First-principles data

compound, space group, theory, remark, result
rhombohedral Mg6B14O30S, "R3, rhombohedral", DFT-r2SCAN, -, "cell volume V (hexagonal axes, 153 atoms) 1372 Å³"
YCo2, P6/mmm, DFT-r2SCAN, -, volume of the unit cell 52.71 Å³; number of atoms in the cell 3
hexagonal Mn6Mo6P7, "P-6, hexagonal", DFT-r2SCAN, -, unit cell volume 261.1 Å³; number of formula units Z 1
cubic Nb3Sb, "Pm-3n, cubic", DFT-PBE, -, unit cell volume 148.6 Å³; number of formula units Z 2
rhombohedral WZr4C5, "R-3m, rhombohedral", DFT-PBE, -, "cell volume (hexagonal axes, 30 atoms) 372.7 Å³"
orthorhombic PbGa3Zn6Sr3Ge2, "Fmm2, orthorhombic", PET-OMat-S (machine-learned potential), -, volume of the unit cell (60 atoms) 1310 Å³
MgZn5Se2Te4, P3m1, PET-OMAD-S (machine-learned potential), -, unit-cell volume 321.9 Å³; number of formula units Z 1; volume per atom 26.83 Å³
tetragonal SnGaFe6, "P4/mmm, tetragonal", DFT-PBEsol, -, conventional cell volume 97.33 Å³; number of atoms in the cell 8; volume per atom 12.17 Å³
rhombohedral ordered Ag3AuTe1.5S0.5, "R32, rhombohedral", r2SCAN+rVV10, -, conventional cell volume (hexagonal axes) 1600 Å³; number of atoms in the cell 72; volume per atom 22.22 Å³
monoclinic Ga3Ni2Ca2, "C2/m, monoclinic", GAM, -, unit cell volume 264.4 Å³; number of formula units Z 2
triclinic Ga3Au4MnCs, "P1, triclinic", DFT-r2SCAN, -, conventional cell volume 201.4 Å³; number of atoms in the cell 9
monoclinic Ir4BSi, "C2/m, monoclinic", DFT-PBEsol, -, unit cell volume 162.7 Å³; number of formula units Z 2
trigonal IrFeMn2, "P3121, trigonal", DFT-r2SCAN, -, volume of the unit cell (12 atoms) 160.9 Å³; volume per atom 13.41 Å³
hexagonal AgHoO2, "P63/mmc, hexagonal", DFT-r2SCAN, -, volume of the conventional unit cell 129.5 Å³; number of atoms in the cell 8; volume per atom 16.19 Å³
α-thorium dicarbide, -, r2SCANh, -, unit cell volume (Z = 4) 187.6 Å³
orthorhombic PdZr2Si2, "Immm, orthorhombic", DFT-r2SCAN, -, unit cell volume (Z = 2) 169.9 Å³
Ti8NiIn3B12, P-3, DFT-r2SCAN, -, unit-cell volume (48 atoms) 529.4 Å³
rhombohedral InBNSb, "R3m, rhombohedral", DFT-PBEsol, -, "volume of the unit cell (hexagonal axes, Z = 3) 205.0 Å³; volume per atom 17.08 Å³"
rhombohedral Nb2CSe2, "R-3m, rhombohedral", r2SCAN+rVV10, -, unit cell volume (hexagonal axes) 262.0 Å³; number of formula units Z 3; volume per atom 17.47 Å³
alpha-quartz SiO2, P3221, DFT-r2SCAN, -, volume of the conventional unit cell 113.8 Å³; number of formula units Z 3
orthorhombic Pt2Mn, "Immm, orthorhombic", PET-OMat-S (machine-learned potential), not the ground state, cell volume (6 atoms) 90.04 Å³
tetragonal BeAg2SiS4, "I-42m, tetragonal", DFT-HSE06, -, unit cell volume (Z = 2) 307.5 Å³
tetragonal Rb3CsTe2, "P-4m2, tetragonal", WC, -, volume of the unit cell 312.0 Å³; number of formula units Z 1
trigonal Mg2SiSe4, "P-3m1, trigonal", AM05, -, cell volume 326.8 Å³; number of atoms in the cell 14; volume per atom 23.35 Å³
hexagonal PtKRb, "P63/mmc, hexagonal", DFT-r2SCAN, -, volume of the conventional unit cell (6 atoms) 189.2 Å³; volume per atom 31.54 Å³
cubic Sn8PtPd3, "Pm-3m, cubic", DFT-r2SCAN, -, unit cell volume 274.1 Å³; number of formula units Z 1
alpha-germanium telluride, "R3m, rhombohedral", DFT-r2SCAN, -, "unit cell volume (hexagonal axes, 6 atoms) 167.9 Å³; volume per atom 27.98 Å³"
orthorhombic VZnBrCl3, "Pmc21, orthorhombic", r2SCAN+U, -, unit cell volume (12 atoms) 300.1 Å³
Ba2Sr7, P-3m1, DFT-r2SCAN, -, unit-cell volume (Z = 1) 526.7 Å³
tetragonal WLi2F6, "P42/mnm, tetragonal", r2SCAN+U, -, volume of the unit cell (Z = 2) 200.3 Å³; volume per atom 11.13 Å³
tetragonal AlGaNP, "P-4m2, tetragonal", DFT-HSE06, -, unit cell volume (8 atoms) 120.9 Å³
ReSbO6, R-3, DFT-r2SCAN, -, "cell volume V (hexagonal axes, Z = 3) 291.8 Å³"